First-principles data

formula & symmetry & method & mean relative phonon linewidth at 300 K (BTE, r2SCAN+U) [%] \\
\hline
MnMg$_{14}$CaO$_{16}$ & P4/mmm & Boltzmann equation in r2SCAN+U & 1.13 \\